DFT results

When In3TeBr7 (#8) is calculated with r2SCAN+rVV10, the energy above hull is 25 meV/atom, the cohesive energy is 2.79 eV/atom, the density is 4.97 g/cm³ and the formation energy with spin-orbit coupling is -0.892 eV/atom.

We ran DFT-PBEsol on Cd3MgZn2Se5Te (Cm) and found that its calculated band gap is 0.85 eV.

When Ba2CePaS6 (#14) is calculated with r2SCAN+rVV10, the energy above hull is 0.0 meV/atom, the cohesive energy is 5.70 eV/atom, the density is 4.85 g/cm³ and the formation energy with spin-orbit coupling is -2.292 eV/atom.

We ran r2SCAN+rVV10 on Cu(111)/Cu3Ge(100) and found that its work of separation is 3.19 J/m², its shortest distance across is 2.52 Å and its contact potential is -0.190 eV.